Q: What does r²SCAN+rVV10 give for LiGaI4 in Pc?
A: The magnetic moment is 0.00 μB per formula unit.

Task: estimate the r²SCAN result for V<sub>3</sub>MnO<sub>6</sub>F<sub>2</sub> in Amm2 (remark: another spin order may be lower).
Answer: magnetic moment 8.00 μB per formula unit

Q: What does r²SCANh give for Ga2Ti2O7 in P21/c?
A: The magnetic moment is 0.00 μB per formula unit.

Q: What does r²SCAN+U give for Mn2MoO2(BO3) in Pbam?
A: The magnetic moment is 0.00 μB per formula unit.

Task: estimate the r²SCAN result for AgHf4N3 in R-3m.
Answer: magnetic moment 0.00 μB per formula unit

Q: What does PBE+U give for nickel selenite in Pnma?
A: The magnetic moment is 0.00 μB per formula unit.

Q: What does r²SCAN+D4 give for Cu2BrCl in P-4m2?
A: The magnetic moment is 0.00 μB per formula unit.

Q: What does GGA-PBE give for GaYF<sub>6</sub> in P-31c?
A: The magnetic moment is 0.00 μB per formula unit.

Task: estimate the r²SCAN+U result for VCu<sub>4</sub>SeCl<sub>6</sub> in F-43m.
Answer: magnetic moment 1.00 μB per formula unit

Task: estimate the r²SCAN result for Al<sub>2</sub>Os<sub>2</sub>Ca<sub>2</sub>B in I4/mmm.
Answer: magnetic moment 0.00 μB per formula unit

Q: What does HSE give for MnPbTeO6 in P312 (remark: not the ground state)?
A: The magnetic moment is 3.00 μB per formula unit.

Task: estimate the GGA-PBEsol result for iron monoantimonide in P6<sub>3</sub>/mmc (remark: other calculations of this phase find no net moment).
Answer: magnetic moment 1.47 μB per formula unit

Task: estimate the r²SCAN+U+rVV10 result for NiFeO2 in C2/m.
Answer: magnetic moment 0.00 μB per formula unit

Q: What does vdW-DF-cx give for MnB in Cmcm?
A: The magnetic moment is 1.68 μB per formula unit.

Task: estimate the r²SCAN result for Mo<sub>11</sub>K<sub>24</sub>O<sub>45</sub> in P1.
Answer: magnetic moment 0.00 μB per formula unit

Task: estimate the GGA-PBE result for CsKSrSn4 in R3m.
Answer: magnetic moment 0.00 μB per formula unit